* Pd(110)/Bi₂O₂Se(103) interface: r2SCAN+rVV10 shortest interatomic distance across the interface 2.10 Å, interface dipole (ID) 0.246 eV
* Fm-3m Ag(111) on P3121 Te(10-10): r2SCAN+rVV10 shortest interatomic distance across the interface 2.65 Å, interface dipole (ID) 0.0919 eV